DFT results

Sc6SiS5 [C2/m] was studied in r²SCAN, where its states at the Fermi level per eV per atom of its element (Sc 3d) equals 0.72, its states at the Fermi level per eV per atom of its element (Si 3p) equals 0.085 and its states at the Fermi level per eV per atom of its element (S 3p) equals 0.058. Within r²SCAN+U, Li12MnO7 [Pnma] is found to have a largest atomic moment of 3.87 μB, a magnetisation of 0.00 T and a lead of parallel spins over the best other order of -124 meV per magnetic atom.